SrCaAu<sub>2</sub>As<sub>2</sub> [Pmma, no. 51] by r2SCAN => total magnetic moment 0.00 μB per formula unit
gamma-GeTe [Pnma] by r2SCAN+rVV10 => total magnetic moment 0.00 μB per formula unit
Zn<sub>16</sub>S<sub>17</sub> [C2, no. 5] by HSE06 => total magnetic moment 0.00 μB per formula unit
U2C2S [C2/c] by r2SCAN => total magnetic moment 0.00 μB per formula unit
Cu<sub>3</sub>AlO<sub>6</sub> [Pmma, no. 51] by r2SCAN (remark: the magnetic order is undecided) => total magnetic moment 1.41 μB per formula unit
BaPdAl [P6<sub>3</sub>/mmc, no. 194] by r2SCAN => total magnetic moment 0.3 μB per formula unit
Sn<sub>2</sub>GeO<sub>6</sub> [Pbcn, no. 60] by HSE06 => total magnetic moment 0.00 μB per formula unit
HfFe<sub>4</sub>B<sub>2</sub> [P4<sub>2</sub>/mnm, no. 136] by r2SCAN => total magnetic moment 8.4 μB per formula unit